Simulation summary

Mg2GeSiAs4 [I-4]; LAK; unit cell volume (16 atoms): 396.4 Å³; volume per atom: 24.78 Å³